compound  symmetry  theory  result
ZrSnO<sub>4</sub>  P2/c  DFT (r2SCAN)  unit cell volume 146.5 Å³; number of atoms in the cell 12; volume per atom 12.21 Å³
CdLa<sub>3</sub>O  Pm-3m  HSE12s  unit cell volume 132.5 Å³; number of formula units Z 1
Pd<sub>6</sub>ZnSi  I4/mmm  PET-OMat-S (machine-learned potential)  unit cell volume 234.4 Å³; number of atoms in the cell 16
La<sub>2</sub>Zn<sub>6</sub>SiGe  Amm2  DFT (PBEsol)  unit cell volume 368.9 Å³; number of formula units Z 2; volume per atom 18.45 Å³